Q: What does GFN1-xTB (tight binding) give for rhombohedral SiSn (R3m)?
A: The volume of the unit cell (hexagonal axes, 42 atoms) is 1153 Å³ and the volume per atom is 27.45 Å³.

Q: What does SevenNet-l3i5 (machine-learned potential) give for monoclinic Cd₂Hg₃ZnSe₃Te₃ (Cm)?
A: The conventional cell volume is 775.8 Å³ and the number of atoms in the cell is 24.

Q: What does DFT (PBE) give for tetragonal Ba₂SrTi₃O₉ (P4/mmm)?
A: The volume of the unit cell (Z = 1) is 193.5 Å³.

Q: What does HSE06 hybrid DFT give for orthorhombic Cs₂HgClBr₃ (Immm)?
A: The conventional cell volume is 556.3 Å³, the number of formula units Z is 2 and the volume per atom is 39.74 Å³.

Task: estimate the WC result for AlB2-type ScB₂.
Answer: unit cell volume 29.62 Å³ and number of atoms in the cell 3

Q: What does SCAN give for monoclinic Ba₂LuBiO₆ (C2/m)?
A: The unit cell volume (Z = 2) is 309.7 Å³.

Task: estimate the MS2 result for tetragonal SrRhAl₄Si₂ (P4/mmm).
Answer: cell volume 145.5 Å³ and number of formula units Z 1

Q: What does SCAN+rVV10 give for MgLaPt2Al2 (P-3m1)?
A: The cell volume is 115.7 Å³ and the number of atoms in the cell is 6.

Q: What does r2SCAN meta-GGA give for monoclinic Zn₃(AsO₄)₂ (P2₁/c)?
A: The unit-cell volume is 344.0 Å³ and the number of formula units Z is 2.

Task: estimate the PET-OMat-S (machine-learned potential) result for Ti7Ga2O6 (C2/m).
Answer: unit cell volume 362.4 Å³ and number of atoms in the cell 30

Q: What does optB88-vdW+U give for rhombohedral ZnIn2S4 (R3m)?
A: The conventional cell volume (hexagonal axes, 21 atoms) is 489.2 Å³ and the volume per atom is 23.29 Å³.

Q: What does DFT (PBE) give for orthorhombic Ti₂Pd₃ (Cmcm)?
A: The unit cell volume is 314.5 Å³ and the number of atoms in the cell is 20.

Q: What does PBE+U give for orthorhombic ZrTi₃S₈ (Cmmm)?
A: The volume of the conventional unit cell is 509.4 Å³, the number of atoms in the cell is 24 and the volume per atom is 21.23 Å³.

Task: estimate the r2SCAN meta-GGA result for monoclinic Sr₅Ga₆O₁₄ (P2₁/c).
Answer: conventional cell volume 727.0 Å³, number of atoms in the cell 50 and volume per atom 14.54 Å³

Task: estimate the SG4 result for tetragonal Ca₂Cu₃AlSn₄ (P4̄m2).
Answer: unit cell volume 211.7 Å³, number of formula units Z 1 and volume per atom 21.17 Å³

Task: estimate the Stillinger-Weber (force field) result for tetragonal ZnS (P4₂/mnm).
Answer: volume of the conventional unit cell (Z = 4) 177.2 Å³